Calculations on AgAsSe$_{3}$F$_{6}$ (C2/m, No. 12) with r2SCAN+rVV10 yield a mean Ag Bader volume of 20.5 Å3, a mean As Bader volume of 5.0 Å3, a mean Se Bader volume of 24.6 Å3 and a mean F Bader volume of 14.0 Å3.

Calculations on Tl$_{2}$Se (P-3m1, No. 164) with r2SCAN+rVV10 yield a cell volume per atom of 31 Å^3/atom.

Calculations on GaScIn$_{2}$N$_{4}$ (I4/mmm, No. 139) (at 8 GPa) with DSH+SOC yield a calculated bandgap energy of 2.2 eV.

Calculations on Cs$_{2}$ZnCrS$_{4}$ (Fddd, No. 70) with r2SCAN+rVV10 yield a m$_{e}$* of 6.70 m0.

With r2SCAN with HSE06 band edges, we obtain for antisite Sr on the Sn sublattice ($\mathrm{Sr_{Sn}}$) in Sr$_{6}$SnO$_{8}$ (Fm-3m, No. 225) an unpaired electron count at charge 0 of 2, an unpaired electron count at charge -1 of 1 and an unpaired electron count at charge -2 of 0.00.

With r2SCAN+rVV10 with HSE06 band edges, we obtain for a Mg (0001) contact to 1L-WSi$_{2}$N$_{4}$ (remark: this method failed a lab check: a barrier's change between two contacts, against spectra) a Φ$_{Bn}$ of 0.737 eV and a Φ$_{Bp}$ of 1.96 eV.

Calculations on C$_{4}$H$_{10}$NO$_{5}$P (P-1, No. 2) with HSE06 yield a calculated bandgap energy of 7.8 eV.

Calculations on Fe$_{3}$ZnCd$_{2}$ (P4/mmm, No. 123) with r2SCAN yield a lowest zone-centre optic mode frequency (negative when imaginary) of 62.43 cm-1.